r2SCAN+rVV10 predicts that KSc4Zr6C9F2 (R-3m) has a net moment per formula unit of 0.00 μB. r²SCAN gives InAcO3 (Pnma) a total spin moment of 0.00 μB/formula unit. r2SCAN+rVV10 gives ZnSnN2 (Pmc21) a magnetic moment per formula unit of 0.00 μB. HSE06 predicts that DySnSbO6 (P312) (remark: 4f moments left out) has a net magnetic moment of 0.00 μB/formula unit.